{"compound": "MoWGeSi3(010) surface", "space_group": "Amm2", "system": "4.6 Å thick film", "method": "r²SCAN", "WF [eV]": 4.41}
{"compound": "Ru3SrC(110) surface", "space_group": "Pm-3m", "method": "r²SCAN", "WF [eV]": 3.19}
{"compound": "TaS2", "system": "2D form, 180°-twisted bilayer, S-on-Ta stacking", "method": "r2SCAN+rVV10", "WF [eV]": 5.13}
{"compound": "ThSr2C6(100) surface", "space_group": "P21/c", "method": "r2SCAN+rVV10", "WF [eV]": 3.54}
{"compound": "L12 Ni3Fe", "space_group": "Pm-3m", "system": "(111) surface, 4.1 Å film", "method": "BLYP", "WF [eV]": 4.49}
{"compound": "AlAg2Sc(110) surface", "space_group": "Fm-3m", "method": "GGA-PBE", "WF [eV]": 3.96}
{"compound": "LiAl", "space_group": "Pm-3m", "system": "(100) surface", "method": "r2SCAN+rVV10", "WF [eV]": 3.01}
{"compound": "CuCo(001) surface", "space_group": "P2/m", "system": "6.1 Å thick film", "method": "GGA-PBEsol", "WF [eV]": 5.02}
{"compound": "AgCu2Sn", "system": "(100) film, about 9 Å thick (on the ordered crystal's own axes), with In for the outermost Sn", "method": "GGA-PBE", "WF [eV]": 4.52}
{"compound": "B1 InN(110) surface", "system": "8.2 Å thick film", "method": "revPBE+D3(BJ)", "WF [eV]": 4.35}
{"compound": "Ti8CN3(100) surface", "space_group": "Cmmm", "system": "3.5 Å thick film", "method": "LDA", "WF [eV]": 3.13}
{"compound": "TaGe2", "space_group": "P6222", "system": "(0001) surface, 9.0 Å film", "method": "GGA-PBE", "WF [eV]": 4.30}
{"compound": "Cd2SSe", "space_group": "P4/nmm", "system": "(100) surface, 10.0 Å film", "method": "r2SCAN+D4", "WF [eV]": 4.67}
{"compound": "Co2SrGe2(001) surface", "space_group": "I4/mmm", "method": "r2SCAN+rVV10", "WF [eV]": 1.78}
{"compound": "Ga2IrLi(110) surface", "space_group": "Fm-3m", "system": "8.5 Å thick film", "method": "optB86b-vdW", "WF [eV]": 4.43}
{"compound": "PtMg2(101) surface", "space_group": "Pnma", "method": "r²SCAN", "WF [eV]": 3.73}